| Crystal | Space group | Method | Remark | Result |
|---|---|---|---|---|
| MnIn5 | I4/mcm | r²SCAN | - | conventional cell volume (Z = 4) 578.9 Å³ |
| WAlO4 | Immm | PET-MAD-S 1.6 (machine-learned potential) | - | conventional cell volume 486.5 Å³; number of atoms in the cell 48; volume per atom 10.14 Å³ |
| Sr2Y3ScO8 | Pmn2_1 | SevenNet-l3i5 (machine-learned potential) | - | conventional cell volume (Z = 2) 403.9 Å³; volume per atom 14.43 Å³ |
| Li2MoO4 | R-3 | r2SCAN+D3 | - | conventional cell volume (hexagonal axes, 126 atoms) 1662 Å³ |
| Ga3B2N5 | I-4m2 | LAK | - | conventional cell volume (20 atoms) 184.6 Å³ |
| Pb2(BF4)F3 | Cm | r2SCAN+rVV10 | - | conventional cell volume 292.0 Å³; number of formula units Z 2 |
| BaSnS2 | P2_1/m | vdW-DF-cx | - | conventional cell volume 226.8 Å³; number of atoms in the cell 8 |
| Rb2Cu2OSe | Amm2 | LDA | - | conventional cell volume (Z = 2) 312.8 Å³; volume per atom 26.07 Å³ |
| Ti5C2N3 | R-3m | GGA-PBEsol | - | conventional cell volume (hexagonal axes) 286.2 Å³; number of atoms in the cell 30; volume per atom 9.541 Å³ |
| NaLiBa2H6 | R-3m | r²SCAN | - | conventional cell volume (hexagonal axes) 838.8 Å³; number of formula units Z 6 |
| HfAu2 | I4/mmm | vdW-DF-cx | - | conventional cell volume 107.9 Å³; number of atoms in the cell 6; volume per atom 17.99 Å³ |
| NbF5 | Pnma | r2SCAN+rVV10 | - | conventional cell volume (24 atoms) 362.4 Å³ |
| CaMg2Se3 | Immm | PET-OMAD-S (machine-learned potential) | - | conventional cell volume 262.9 Å³; number of atoms in the cell 12 |
| Sr3Hg3Sb4 | I-43d | r²SCAN | - | conventional cell volume (40 atoms) 1194 Å³ |
| HfCrN | Cmmm | GGA-PBE | - | conventional cell volume 150.1 Å³; number of atoms in the cell 12 |
| HfTa2Si6 | C222 | GGA-PBEsol | - | conventional cell volume (Z = 2) 265.0 Å³; volume per atom 14.72 Å³ |
| Li2WO4(IV) | - | r²SCAN | - | conventional cell volume (28 atoms) 287.8 Å³; volume per atom 10.28 Å³ |
| VS2 | R-3m | r2SCAN+rVV10 | - | conventional cell volume (hexagonal axes, 45 atoms) 1053 Å³; volume per atom 23.39 Å³ |
| ScAlN2 | P4/mmm | PET-MAD-S 1.6 (machine-learned potential) | - | conventional cell volume (4 atoms) 39.82 Å³; volume per atom 9.955 Å³ |
| Sr3Mg2P4 | C2/m | vdW-DF2 | - | conventional cell volume (18 atoms) 464.4 Å³ |
| Ca2AuAg | P4/mmm | GGA-PBEsol | - | conventional cell volume 93.29 Å³; number of atoms in the cell 4; volume per atom 23.32 Å³ |
| SrGeAs2O8 | C2/m | vdW-DF3-opt1 | - | conventional cell volume (24 atoms) 314.7 Å³ |
| CaAu4Al8Si | P4mm | r²SCAN | - | conventional cell volume 259.3 Å³; number of atoms in the cell 14 |
| La2FeZnO6 | R-3 | GGA-PBEsol | doubtful | conventional cell volume (hexagonal axes, Z = 3) 343.8 Å³ |